Calculated properties

orthorhombic LiNiAsO4 (No. 74) / r2SCAN+U / cell volume V (Z = 4): 269.9 Å³ / volume per atom: 9.640 Å³
orthorhombic La2Hg3 (No. 63) / r2SCAN meta-GGA / volume of the unit cell: 563.4 Å³ / number of formula units Z: 4 / volume per atom: 28.17 Å³
monoclinic Y6ScGaN8 (No. 10) / PET-OMAD-S (machine-learned potential) / unit-cell volume (16 atoms): 213.0 Å³ / volume per atom: 13.31 Å³
orthorhombic Na4Mg4Bi3Sb (No. 26) / r2SCAN+rVV10 / unit cell volume (48 atoms): 1302 Å³
rock-salt BaSe (No. 225) / PBE+D3(BJ) / unit cell volume (Z = 4): 286.4 Å³
monoclinic Cu2CdSnTeS3 (No. 8) / PET-OMAD-S (machine-learned potential) / volume of the unit cell: 362.0 Å³ / number of formula units Z: 2 / volume per atom: 22.63 Å³
trigonal B5AlP5As (No. 156) / DFT (PBEsol) / volume of the unit cell: 157.5 Å³ / number of atoms in the cell: 12
Sb (Pm-3m) / DFT (PBEsol) / unit cell volume: 28.99 Å³ / number of atoms in the cell: 1
AuCd2GaO4 (I-42m) / r2SCAN+rVV10 / unit-cell volume: 235.7 Å³ / number of atoms in the cell: 16
Ti3Mo2N5 (P63/mmc) / r2SCAN meta-GGA / unit cell volume: 194.2 Å³ / number of atoms in the cell: 20 / volume per atom: 9.710 Å³
FeCo2Ga3 (P4/mmm) / DFT (PBEsol) / unit-cell volume (6 atoms): 68.87 Å³
monoclinic HgSb2S4 (No. 12) / r2SCAN+rVV10 / cell volume: 699.3 Å³ / number of formula units Z: 4
orthorhombic Ag2AsS3 (No. 44) / r2SCAN meta-GGA / cell volume V: 271.6 Å³ / number of atoms in the cell: 12
tetragonal BaSrZnWO6 (No. 82) / r2SCAN meta-GGA / unit cell volume (Z = 2): 260.0 Å³
SnGeSi4 (Cm) / PET-OMat-S (machine-learned potential) / unit cell volume (24 atoms): 603.8 Å³ / volume per atom: 25.16 Å³
monoclinic Ba6Te3Se2S (No. 12) / r2SCAN+rVV10 / unit cell volume (Z = 2): 932.4 Å³